Task: estimate the r²SCAN result for hexagonal CsSe₃Ta (P6₃mc, No. 186).
Answer: conventional cell volume 316.3 Å³ and number of formula units Z 2

Q: What does MACE-MPA-0 (machine-learned potential) give for cubic BiO₃Sc (Pm3̄m, No. 221)?
A: The cell volume is 68.24 Å³ and the number of atoms in the cell is 5.

Q: What does PET-MAD-S 1.6 (machine-learned potential) give for cubic MgS₄Zn₃ (P4̄3m, No. 215)?
A: The cell volume V is 162.5 Å³ and the number of atoms in the cell is 8.

Q: What does rev-vdW-DF2 give for trigonal Se₅Sn₂TeZr (P3m1, No. 156)?
A: The unit cell volume is 242.2 Å³, the number of formula units Z is 1 and the volume per atom is 26.91 Å³.

Q: What does PET-OMat-S (machine-learned potential) give for orthorhombic HfSi (Cmmm, No. 65) (remark: doubtful: it relaxed to a cell whose proportions differ from the given one's by over 8%)?
A: The cell volume is 71.11 Å³, the number of formula units Z is 2 and the volume per atom is 17.78 Å³.

Q: What does PET-OMat-S (machine-learned potential) give for orthorhombic AuBiCs₂ (Cmcm, No. 63)?
A: The volume of the unit cell is 743.5 Å³ and the number of formula units Z is 4.

Task: estimate the r²SCAN result for trigonal In₂N₄SrZr (P3̄m1, No. 164).
Answer: cell volume 120.3 Å³ and number of formula units Z 1

Q: What does r²SCAN give for cubic MgNi₂Zr (Fm3̄m, No. 225)?
A: The unit-cell volume is 238.9 Å³ and the number of atoms in the cell is 16.

Task: estimate the r²SCAN result for In6ReO12 (R-3).
Answer: volume of the conventional unit cell (hexagonal axes, 57 atoms) 701.7 Å³

Q: What does r²SCAN give for tetragonal I₂KTl (I4₁/amd, No. 141)?
A: The unit cell volume (16 atoms) is 707.4 Å³.

Task: estimate the r²SCAN result for tetragonal InO₂Tl (I4̄2d, No. 122).
Answer: unit cell volume (Z = 4) 301.6 Å³

Task: estimate the HSE result for monoclinic BaNb₂O₆ (C2/m, No. 12).
Answer: unit-cell volume 281.5 Å³ and number of atoms in the cell 18